Calculated properties

Q: What does r2SCAN+U and HSE06 give for BaMnFeF7 [C2/c]?
A: The high-frequency dielectric constant is 2.50, the index of refraction is 1.58, the n_max − n_min is 0.025, the reflectivity below the band gap is 0.051, the electronic polarisability is 10.8 Å³ per formula unit and the highest LO frequency of the IR-active modes is 562 1/cm.

Task: estimate the r2SCAN+U and HSE06 result for Cr2WF8 [P-1].
Answer: high-frequency dielectric constant 2.59, ionic permittivity 5.11, index of refraction 1.61, n_max − n_min 0.066, reflectivity below the band gap 0.055 and electronic polarisability 11.8 Å³ per formula unit